Computed values

1. AuSb₂As [No. 25]: r2SCAN DOS at the Fermi level (SOC included) 0.30 per eV per atom
2. BaSbTeO₆ [No. 149]: r2SCAN DOS at the Fermi level (SOC included) 0.32 per eV per atom
3. zinc gold telluride Zn₂AuTe₃ [No. 9]: r2SCAN+rVV10 DOS at the Fermi level (SOC included) 0.40 per eV per atom
4. NbWIr6 [P4/mmm]: r2SCAN DOS at the Fermi level (SOC included) 0.40 per eV per atom, cohesive energy Ec including the spin-orbit interaction 7.02 eV atom⁻¹
5. Ba2Rh3Ir2B4 [Fmmm]: r2SCAN DOS at the Fermi level (SOC included) 0.41 per eV per atom
6. bismuth chromium selenide Bi₂CrSe₄ [No. 12]: r2SCAN+rVV10 DOS at the Fermi level (SOC included) 0.23 per eV per atom
7. platinum monogermanide (PtGe) [No. 194]: r2SCAN DOS at the Fermi level (SOC included) 0.41 per eV per atom
8. Ni-Pt-Ag compound NiPt₅Ag₂ [No. 139]: r2SCAN DOS at the Fermi level (SOC included) 0.92 per eV per atom